Task: estimate the r²SCAN result for Sr2Ga3Si (space group Fmmm).
Answer: electrons per atom (filled shells, Ga 4s) 1.1, band centre from the Fermi level (filled shells, Ga 4s) -6.97 eV, electrons per atom (filled shells, Ga 4p) 2.7, band centre from the Fermi level (filled shells, Ga 4p) -2.54 eV, electrons per atom (filled shells, Si 3p) 3.3 and band centre from the Fermi level (filled shells, Si 3p) -2.75 eV

Q: What does r²SCAN give for the neutral Zr vacancy (V_Zr) in ordered Hf0.5Zr0.5O2 (space group P-1) (Zr-rich)?
A: The change of net moment is 0.0 μB.

Q: What does GGA-PBEsol give for Co2CuIn2 (space group I4/mmm)?
A: The density of states within about 0.2 eV of the Fermi level is 0.874 states/eV per atom, the spin polarisation near the Fermi level is -63.48 % and the largest spin moment on one atom is 1.497 μB.

Task: estimate the r2SCAN+rVV10 result for molybdenum disulfide (0001) [R3m] deposited on alumina (0001) [R-3c].
Answer: work of separation 0.47 J/m², shortest distance across 2.73 Å and interface dipole -0.57 eV